Simulation summary

Compound, Space group, Method, Result
Ag2CuIn, No. 123, MACE-MPA-0 (machine-learned potential), unit cell volume (4 atoms) 69.98 Å³
CsRbSc2O4, Pc, r2SCAN+rVV10, unit cell volume 317.3 Å³; number of formula units Z 2; volume per atom 19.83 Å³
AgMoPt2, No. 123, DFT (PBEsol), unit cell volume (Z = 1) 61.31 Å³; volume per atom 15.33 Å³
BaCaCl6Hg, No. 163, r2SCAN+rVV10, unit cell volume (Z = 2) 548.1 Å³
PbSe (lead(II) selenide), No. 216, DFT-LDA, unit cell volume 304.5 Å³; number of formula units Z 4
Ca5LaS6, No. 12, r2SCAN meta-GGA, unit cell volume (24 atoms) 563.8 Å³
ZrSiC2, Cm, r2SCAN meta-GGA, unit cell volume (16 atoms) 206.3 Å³
HgS2Zn, No. 186, DFT-LDA, unit cell volume 172.3 Å³; number of formula units Z 2